Computed values

We ran r²SCAN on alpha-copper indium diselenide and found that its unit-cell volume is 393.3 Å³ and its number of atoms in the cell is 16.

When NiGe₄As₂ (Pnma) is calculated with r²SCAN, the unit-cell volume (28 atoms) is 549.6 Å³ and the volume per atom is 19.63 Å³.

When TmPtP (P6̄m2) is calculated with r²SCAN, the unit-cell volume (3 atoms) is 54.99 Å³.

We ran PBE on GeSiC2 (P63mc) and found that its unit-cell volume (8 atoms) is 90.61 Å³.